[DFT-r2SCAN] PtNi8Ge2 in Immm, No. 71: net spin moment (with spin-orbit coupling) = 0.00 μB per formula unit
[r2SCAN+rVV10] AuPd2Ba6 in C2/m, No. 12: net spin moment (with spin-orbit coupling) = 0.47 μB per formula unit
[DFT-r2SCAN] BiNi5Y12 in Immm, No. 71: net spin moment (with spin-orbit coupling) = 0.58 μB per formula unit